Computed values

## amorphous Zr₂₁.₃Si₉.₈Y₂.₇O₆₆.₂
r2SCAN+rVV10 results
remark: a learned potential made the glass
harmonic heat capacity (100 K): 0.192 J/(g K)
harmonic heat capacity (150 K): 0.301 J/(g K)
harmonic heat capacity (200 K): 0.388 J/(g K)
harmonic heat capacity (250 K): 0.453 J/(g K)
harmonic heat capacity (300 K): 0.503 J/(g K)
harmonic heat capacity (400 K): 0.571 J/(g K)

## ZrMn2 (space group P63/mmc), (21-30) surface
r2SCAN results
work function: 3.79 eV

## HfZn2Al (space group P4/mmm)
r2SCAN results
quadrupole coupling size (Zn): 14.4 MHz
highest NQR line (Zn): 4.25 MHz
field gradient Vzz (Al): 3.21 ×10²¹ V/m²
field gradient's asymmetry (Al): 0.00
quadrupole coupling size (Al): 11.4 MHz
highest NQR line (Al): 3.41 MHz

## tetragonal Mg₆CuAg (space group I4/mmm, No. 139)
r2SCAN results
remark: metallic, and in good metals electrons carry most of the heat
bulk over shear modulus: 1.92
longitudinal sound speed: 4.96 km/s
transverse sound speed: 2.75 km/s
mean sound speed: 3.06 km/s
Debye temperature: 339 K
minimum lattice thermal conductivity: 0.80 W/(m K)

## C13H16O4 (space group P-1)
r2SCAN + SOC results
valence spin splitting: 0.00 meV
valence spin splitting coefficient α: 0.00 eV Å
conduction spin splitting: 0.00 meV
conduction spin splitting coefficient α: 0.00 eV Å

## monoclinic CuCdAlS₃ (space group Cm, No. 8)
HSE06 results
formation energy: -0.89 eV/atom

## monoclinic HfTi₂O₆ (space group C2/m, No. 12), p-type carriers
r2SCAN + SOC results
Seebeck coefficient at 900 K (doping 1e+18 per cm³): 882 μV/K
Seebeck coefficient at 900 K (doping 1e+19 per cm³): 684 μV/K
Seebeck coefficient at 900 K (doping 1e+20 per cm³): 486 μV/K
Seebeck coefficient at 900 K (doping 1e+21 per cm³): 291 μV/K

## triclinic ZnGaAlTe₂Se₂ (space group P1, No. 1), free carriers (electrons)
HSE06 + SOC results
highest power factor over relaxation time (300 K): 7.5 ×10¹⁰ W/(m K² s)
highest power factor over relaxation time (600 K): 24 ×10¹⁰ W/(m K² s)
highest power factor over relaxation time (900 K): 44 ×10¹⁰ W/(m K² s)

## cubic La₄CoZn (space group F4̄3m, No. 216)
r2SCAN results
permittivity at 633 nm (ε1): -11
permittivity at 633 nm (ε2): 25

## tetragonal Ba₃Bi₂ (space group I4̄2d, No. 122)
r2SCAN+rVV10 results
shear modulus: 14.8 GPa
Young's modulus: 36.7 GPa
Poisson ratio: 0.24
density: 6.08 g/cm³
hydrostatic bulk modulus: 23.7 GPa
universal anisotropy index: 0.26

## Heusler ErAu₂In
r2SCAN results
remark: without LO-TO splitting
highest zone-center phonon: 118 cm-1

## tetragonal La₃Nb₂N₅Se₂ (space group I4/mmm, No. 139), (101) surface, outermost layer a half-occupied layer of La, subsurface N
r2SCAN results
outer atoms move out from slab middle (La): -0.47 Å

## triclinic FeSc₂VO₆ (space group P1, No. 1)
r2SCAN+U results
distance to the next valence band of its spin: 0.32 eV

## monoclinic Ca₈AgIn₂ (space group C2/m, No. 12)
r2SCAN results
absorption of a small sphere in water (400 to 700 nm): 36 μm²/μm³
absorption of a small sphere in water (700 to 1350 nm): 6.3 μm²/μm³

## monoclinic CrP₄O₁₁ (space group P2₁/c, No. 14)
r2SCAN+U results
mean Bader charge (Cr): 1.65 e
mean Bader charge (P): 3.87 e
mean Bader charge (O): -1.56 e

## cubic Sr₃W₅N₁₂ (space group Ia3̄d, No. 230)
r2SCAN results
mean Bader charge (Sr): 1.55 e
mean Bader charge (W): 2.58 e
mean Bader charge (N): -1.46 e